Calculated properties

Within r²SCAN, F₂HTl (#140) is found to have a conduction-band effective mass parallel to the ab plane of 0.42 mₑ and a me*[001] of 0.66 mₑ. BaTb2S4 (Pnma) was studied in r2SCAN+rVV10, where its me* along b equals 0.31 mₑ, its me*[001] equals 0.62 mₑ and its me* along a equals 1.0 mₑ. AlP2O6F (C2/c) was studied in r²SCAN, where its me* at 4° from [101̄] equals 0.55 mₑ and its effective mass of electrons in the plane perpendicular to that direction equals 0.54 mₑ. KCaAlTe3 (Cmcm) was studied in r2SCAN+rVV10, where its me* along a equals 0.15 mₑ, its me*[001] equals 0.63 mₑ and its me* along b equals 1.2 mₑ. nitrogen tetroxide (#14) was studied in r2SCAN+rVV10, where its me* along b equals 2.5 mₑ, its electron mass 13° off the a-axis equals 8.9 mₑ and its me* (13° from c*) equals 15 mₑ. SrCaCd2O4 (Cmmm) was studied in r²SCAN, where its me* along b equals 0.19 mₑ, its me* along a equals 0.20 mₑ and its me*[001] equals 0.20 mₑ. Br₆HfMn (#163) was studied in r2SCAN+U+rVV10, where its conduction-band effective mass parallel to the ab plane equals 2.6 mₑ and its me*[001] equals 22 mₑ. Within r2SCAN+U, Mn₃Nb₂O₉Zn (#158) is found to have a conduction-band effective mass parallel to the ab plane of 0.73 mₑ and a me*[001] of 1.2 mₑ. F₆Fe₂Zn (#136) was studied in r2SCAN+U, where its conduction-band effective mass parallel to the ab plane equals 0.52 mₑ and its me*[001] equals 0.47 mₑ. Al₂BrITe₂ (#8) was studied in r2SCAN+rVV10, where its me* along b equals 0.15 mₑ, its me* (22° from [001]) equals 1.0 mₑ and its me* at 2° from [101] equals 6.7 mₑ. Within r²SCAN, Y3CuGeS7 (P63) is found to have a conduction-band effective mass parallel to the ab plane of 1.2 mₑ and a me*[001] of 0.47 mₑ. Dy₄N₂Te₃ (#14) was studied in r2SCAN+rVV10, where its me* at 12° from [101̄] equals 1.3 mₑ, its me* along b equals 1.5 mₑ and its me* at 24° from [101] equals 3.1 mₑ. C₁₄H₇N₃O₆ (#13) was studied in r2SCAN+rVV10, where its electron effective mass m* along a direction tilted 26° from the reciprocal axis a* equals 1.8 mₑ and its me* at 4° from [101̄] equals 2.5 mₑ. Within r²SCAN, ScInS2 (R-3m) is found to have a conduction-band effective mass parallel to the ab plane of 0.85 mₑ and a me*[001] of 0.88 mₑ. Within r2SCAN+rVV10, C₃H₄LiN₇O (#2) is found to have a me* at 11° from [110] of 1.7 mₑ, an electron mass 18° off the a-axis of 2.3 mₑ and a me* (9° from c*) of 2.5 mₑ. Within r²SCAN, Sr6Au2N3Cl (P-3m1) is found to have a conduction-band effective mass parallel to the ab plane of 0.24 mₑ and a me*[001] of 13 mₑ.